Computed values

Rh3Pt (Pm-3m) was studied in rev-vdW-DF2, where its theoretical E_gap equals 0.00 eV.
FeVTa6 (#139) was studied in r²SCAN, where its Fermi-level DOS including spin-orbit effects equals 0.85 per eV per atom and its E_coh (SOC) equals 6.78 eV atom⁻¹.
Zn2Ni9Hf (#123) was studied in r²SCAN, where its Bader partial charge averaged over Hf sites equals 1.59 e, its Bader partial charge averaged over Ni sites equals -0.25 e and its Bader partial charge averaged over Zn sites equals 0.31 e.
YMn2Co (P-1) was studied in r²SCAN, where its net magnetization equals 0.00 μ_B/atom.
Within r²SCAN+SOC, CB electrons in AuLaO (#129) (remark: The undoped crystal's own electrons and holes change the coefficient by 10 μV/K or more up to 10¹⁹ per cm³ at 600 K and up to 10¹⁹ at 900 K, and the second set's often at heavier doping and lower temperature too. Those values hang on the gap, and on giving electrons and holes the same relaxation time. r2SCAN usually makes a gap too narrow. HSE06 gives these bands a gap of 0.34 eV) is found to have a Seebeck coefficient at 900 K and a carrier concentration of 1e+18 cm⁻³ of -167 μV/K, a Seebeck coefficient at 900 K and a carrier concentration of 1e+19 cm⁻³ of -242 μV/K, a Seebeck coefficient at 900 K and a carrier concentration of 1e+20 cm⁻³ of -227 μV/K and a Seebeck coefficient at 900 K and a carrier concentration of 1e+21 cm⁻³ of -56 μV/K.
Within r²SCAN+rVV10, a TiN(001) coating on Sr-terminated orthorhombic perovskite-type SrHfO3(101) (remark: this method failed a lab check: a work of adhesion's change between two substrates) is found to have an interfacial work of separation of 1.03 J/m^2, an adhesion energy Wad (capped at twice the metal's surface energy) of 1.03 J/m^2 and an equilibrium contact angle of 115 °.
NdRh3B (Pm-3m) was studied in r²SCAN, where its elastic constant C11 equals 330 GPa, its elastic constant C12 equals 113 GPa and its elastic constant C44 equals 70.1 GPa.
Within HSE06+SOC, CB electrons in Ag3P11 (#8) is found to have a Seebeck coefficient at 600 K and a carrier concentration of 1e+18 cm⁻³ of -650 μV/K, a Seebeck coefficient at 600 K and a carrier concentration of 1e+19 cm⁻³ of -452 μV/K, a Seebeck coefficient at 600 K and a carrier concentration of 1e+20 cm⁻³ of -258 μV/K and a Seebeck coefficient at 600 K and a carrier concentration of 1e+21 cm⁻³ of -87 μV/K.
Antisite rubidium on the lithium sublattice in Rb2Li2SiO4 (P-1) (crystallographic site 2i, (x, y, z) = (0.2, 0.59, 0.42)) was studied in r²SCAN with HSE06 band edges, where its (0/1+) level relative to the valence band maximum equals 1.28 eV and its (0/1+) level's depth below the conduction band minimum equals 4.45 eV.
Within r²SCAN shifted to the HSE06 gap, BeZnSe2 (#156) is found to have an E_onset (direct absorption, α = 1/μm) of 3.42 eV, a theoretical absorption onset relative to the band gap of 0.06 eV, an E_onset (direct absorption, α = 10/μm) of 4.68 eV, an α_dir(589 nm) of 0.00 per μm and a maximum theoretical PV efficiency for a 0.5-micrometer-thick absorber (direct absorption only) of 1.5 %.
tetragonal ZnSiAs2(110) grown on tetragonal Ga2AsP(100) [zincblende (110)] was studied in r²SCAN+rVV10 with dielectric-dependent hybrid r²SCAN band edges (remark: not checked against measurements), where its Ev(film) - Ev(substrate) equals 0.07 eV and its Ec(film) - Ec(substrate) equals -0.01 eV.
A substitutional vanadium impurity at the zinc site in GaInZnO4 (#160) was studied in r²SCAN with HSE06 band edges (remark: further charges may be stable), where its unpaired electron count at charge +3 equals 0.00, its unpaired electron count at charge +2 equals 1 and its unpaired electron count at charge +1 equals 2.